According to GGA-PBEsol, tetragonal AlCoRhMn in P42/mmc has a unit-cell volume (Z = 2) of 98.10 Å³ and a volume per atom of 12.26 Å³. According to optPBE-vdW, tetragonal AuTaHf2 in P4/mmm has a unit-cell volume (4 atoms) of 79.79 Å³. At the r²SCAN level, monoclinic Pd2RbCs3Te4 in C2 shows a unit-cell volume (20 atoms) of 764.9 Å³. According to r²SCAN, cubic PbCuY in F-43m has a unit-cell volume of 278.8 Å³ and a number of atoms in the cell of 12. At the GGA-PBE level, AgBiO2 in R-3m shows a unit-cell volume (hexagonal axes, 12 atoms) of 190.8 Å³. According to GGA-PBEsol, tetragonal BeRh2 in I4/mcm has a unit-cell volume (12 atoms) of 138.0 Å³. According to GGA-PBEsol, monoclinic Al2In4P5Sb in Pm has a unit-cell volume (12 atoms) of 298.8 Å³. According to HSE, tetragonal Pb2SeTe in I41/amd has a unit-cell volume (16 atoms) of 513.5 Å³ and a volume per atom of 32.09 Å³.